Simulation summary

[r²SCAN+rVV10] barium gallium selenide (BaGa₂Se₄) [I4̄]: crystal density = 4.79 g cm⁻³, formation energy with respect to competing phases = 59 meV atom⁻¹, cohesive energy (E_coh) = 3.94 eV per atom [experiment: BaGa2Se4 (SrAl2Se4 type, Cccm): density 4.78 g/cm³ (directly measured density)]
[r2SCAN] calcium gallium silicide (CaGaSi) [P6̄m2]: crystal density = 3.57 g cm⁻³, cohesive energy (E_coh) = 3.73 eV per atom, D(EF) = 0.29 per eV per atom
[PBE] Mn2Os [Fd-3m]: crystal density = 14.01 g cm⁻³, formation energy with respect to competing phases = 59 meV atom⁻¹, cohesive energy (E_coh) = 5.36 eV per atom, D(EF) = 1.13 per eV per atom
[r2SCAN] Fe-Mn-Ga compound Fe₂MnGa [R3̄m]: crystal density = 7.68 g cm⁻³, formation energy with respect to competing phases = 68 meV atom⁻¹, cohesive energy (E_coh) = 3.92 eV per atom, D(EF) = 0.78 per eV per atom